Computed values

r²SCAN gives Ta2MoFe in P4/mmm, #123 a unit-cell volume (4 atoms) of 62.48 Å³ and a volume per atom of 15.62 Å³. PET-OMAD-S (machine-learned potential) predicts that BaSrPt2Si2 in P-6m2 has a unit-cell volume (24 atoms) of 569.5 Å³.